Calculations on silver bismuth chloride (Ag3BiCl7) [Cm] with HSE06 yield a calculated Eg^dir of 0.89 eV and a calculated electronic band gap Eg with SOC included of 0.87 eV.
With HSE06, we obtain for AmSbO4 [P21/c] a calculated Eg^dir of 2.34 eV.
Calculations on EuGeLi2S4 [I-42m] with HSE06 yield a calculated Eg^dir of 2.19 eV.
Calculations on Tl2Sr(SeO3)2 [C2/m] with HSE06 yield a calculated Eg^dir of 3.77 eV, a calculated electronic band gap Eg with SOC included of 3.21 eV and a calculated smallest direct gap including spin–orbit coupling (SOC) of 3.64 eV.
Calculations on cesium silver thorium sulfide (Cs2Ag2ThS4) [C2/m] with HSE06 yield a calculated Eg^dir of 2.34 eV, a calculated electronic band gap Eg with SOC included of 2.34 eV and a calculated smallest direct gap including spin–orbit coupling (SOC) of 2.34 eV.
With HSE06, we obtain for O6Pb2SbY [C2/c] a calculated Eg^dir of 3.95 eV and a calculated electronic band gap Eg with SOC included of 3.69 eV.
Calculations on potassium sodium palladium telluride (KNaPdTe2) [Cmc21] with HSE06 yield a calculated Eg^dir of 1.84 eV, a calculated electronic band gap Eg with SOC included of 1.23 eV and a calculated smallest direct gap including spin–orbit coupling (SOC) of 1.73 eV.
Calculations on scheelite-type BaMoO4 [I41/a] with HSE06 yield a calculated Eg^dir of 5.59 eV and a calculated electronic band gap Eg with SOC included of 5.58 eV. In the lab, it shows an optical gap of 4.47 eV (scheelite, powder, ball-milled 30 min at 850 rpm, crystallite size 27 nm, UV-Vis absorption).
Calculations on Ge3O9Sb2 [P63/m] with HSE06 yield a calculated Eg^dir of 4.93 eV, a calculated electronic band gap Eg with SOC included of 4.64 eV, a mass per unit volume of 4.55 g/cm³ and a decomposition energy ΔEd (compound minus competing phases) of 0 meV atom⁻¹.
Calculations on AlBa2PSi [P21/m] with r2SCAN+rVV10 yield a calculated Eg^dir of 0.59 eV.
Calculations on rubidium indium telluride (RbInTe2) [I4/mcm] with HSE06 yield a calculated Eg^dir of 2.17 eV.
Calculations on potassium sodium scandium chloride (KNa2ScCl6) [R3] with HSE06 yield a calculated Eg^dir of 5.81 eV and a calculated electronic band gap Eg with SOC included of 5.79 eV.